Task: estimate the r2SCAN result for Eu6CrSi2S14 (space group P3).
Answer: V/N 22.2 Å^3/atom

Task: estimate the r2SCAN result for magnesium tetraphosphide (MgP<sub>4</sub>) (space group P2<sub>1</sub>/c).
Answer: square root of the per-axis mean-square displacement (MSD) of Mg at 0 K 0.063 Å and square root of the per-axis mean-square displacement (MSD) of P at 0 K 0.049 Å

Task: estimate the r²SCAN+U result for LiNi<sub>3</sub>O<sub>4</sub> (space group C2/m) (remark: without scattering by spins).
Answer: a-axis lattice thermal conductivity κ<sub>lat</sub> at 300 K (r2SCAN+U, phonon BTE) 9.90 W m-1 K-1, b-axis lattice thermal conductivity κ<sub>l</sub> at T = 300 K from Boltzmann transport theory at the r²SCAN+U level 11.04 W m-1 K-1, r²SCAN+U Boltzmann transport lattice thermal conductivity κ<sub>lat</sub> along [001] at 300 K 11.85 W m-1 K-1, largest eigenvalue of κ<sub>lat</sub> (r2SCAN+U, phonon BTE, T = 300 K) 12.12 W m-1 K-1 and r2SCAN+U BTE mean phonon thermal conductivity at 300 K neglecting phonon-isotope scattering 10.98 W m-1 K-1

Task: estimate the r2SCAN result for Y<sub>2</sub>Mg<sub>3</sub>Ag (space group Pmm2).
Answer: electronic DOS at the Fermi energy 0.85 per eV per atom